Calculated properties

[GGA-PBEsol] Zn6Se2Te3S [C2]: volume of the unit cell = 490.2 Å³, number of formula units Z = 2, volume per atom = 20.42 Å³
[r²SCAN+rVV10] MgCs2Br3Cl [Immm, #71]: volume of the conventional unit cell (14 atoms) = 479.5 Å³
[r²SCAN+D3(BJ)-ATM] HfSnS2Se2 [Cm]: unit cell volume (12 atoms) = 297.7 Å³
[r²SCAN] CuZrSiP [P4/nmm, #129]: unit cell volume (8 atoms) = 121.8 Å³
[r²SCAN+rVV10] scandium niobium telluride ScNb4Te4 [I4/m, #87]: unit cell volume (18 atoms) = 399.4 Å³
[r²SCAN] manganese osmium phosphide MnOsP [P-6, #174]: unit-cell volume (Z = 3) = 121.3 Å³
[rev-vdW-DF2] Sb4SeTe5 [C2/m, #12]: unit cell volume = 635.7 Å³, number of formula units Z = 2
[PBE+D3(BJ)] Cd4S3Se [P3m1, #156]: volume of the unit cell (8 atoms) = 206.2 Å³
[rev-vdW-DF2] titanium ruthenium phosphide TiRuP [P-62m, #189]: volume of the conventional unit cell = 124.2 Å³, number of formula units Z = 3, volume per atom = 13.80 Å³
[r²SCAN] MoNF [Pmma, #51]: unit cell volume = 68.76 Å³, number of atoms in the cell = 6
[r²SCAN] palmierite-type V2Pb3O8: cell volume (hexagonal axes, 39 atoms) = 566.3 Å³
[r²SCAN] LiIr2O6 [R3]: unit-cell volume (hexagonal axes, Z = 3) = 276.2 Å³
[rVV10] C10H16N2O2 [P-1, #2]: unit cell volume (30 atoms) = 241.9 Å³, volume per atom = 8.062 Å³
[LDA] Au2ClI [Amm2]: unit cell volume = 172.2 Å³, number of formula units Z = 2, volume per atom = 21.53 Å³
[N12-SX] WC-type ZrTe: volume of the conventional unit cell = 47.09 Å³, number of atoms in the cell = 2
[GGA-PBE] Sr-Pt-Cd compound SrPt2Cd [Cmcm, #63]: unit cell volume = 358.1 Å³, number of formula units Z = 4
[PET-OMat-S (machine-learned potential)] B4P2AsSb [P-4m2, #115]: conventional cell volume (Z = 1) = 110.4 Å³, volume per atom = 13.80 Å³
[r²SCAN] yttrium gold hydride YAuH2 [Cmcm, #63]: unit cell volume = 213.1 Å³, number of formula units Z = 4, volume per atom = 13.32 Å³
[GGA-PBEsol] wurtzite AlAs [P6_3mc, #186]: cell volume V = 91.67 Å³, number of atoms in the cell = 4
[r²SCAN] U-Ir-Pt compound UIrPt4 [F-43m, #216]: unit cell volume = 412.1 Å³, number of atoms in the cell = 24, volume per atom = 17.17 Å³
[r²SCAN+rVV10] rhodium titanium sulfide RhTiS3 [P-31m, #162]: unit-cell volume (Z = 2) = 171.1 Å³, volume per atom = 17.11 Å³
[PET-OMAD-S (machine-learned potential)] Cu-Ag-In compound Cu2AgIn [Pmmn, #59]: conventional cell volume = 119.7 Å³, number of atoms in the cell = 8
[r²SCAN] Nb2Ti3C3N2 [P-3m1, #164]: unit cell volume (Z = 1) = 103.2 Å³
[r²SCAN] ScSiNO2 [Imma, #74]: cell volume = 177.4 Å³, number of formula units Z = 4, volume per atom = 8.870 Å³
[r²SCAN+D3(BJ)-ATM] NbSi3C4 [Cm, #8]: cell volume V = 180.0 Å³, number of formula units Z = 2
[PET-OMat-S (machine-learned potential)] Ag-Au-Sn compound Ag3Au3Sn2 [R3m, #160]: conventional cell volume (hexagonal axes, 24 atoms) = 474.9 Å³, volume per atom = 19.79 Å³
[r²SCAN] Ba9Sn4O17 [I-4]: conventional cell volume = 1007 Å³, number of formula units Z = 2
[PET-OMat-S (machine-learned potential)] Y-Cu-Al-Ga compound YCuAlGa [Cmc2_1, #36]: volume of the conventional unit cell = 288.0 Å³, number of formula units Z = 4
[rigid-ion Morse (force field)] ZnMgSiO4 [Imma, #74]: unit-cell volume (28 atoms) = 277.2 Å³
[LAK] Hf2Ti2O [P4/mmm]: cell volume = 83.95 Å³, number of formula units Z = 1, volume per atom = 16.79 Å³
[optB88-vdW] PtI2Br2 [P2/m, #10]: volume of the unit cell (5 atoms) = 150.5 Å³
[GGA-PBEsol] Ca-Rh-Pt-Ga compound CaRhPtGa2 [P4/nmm, #129]: volume of the conventional unit cell = 183.3 Å³, number of formula units Z = 2, volume per atom = 18.33 Å³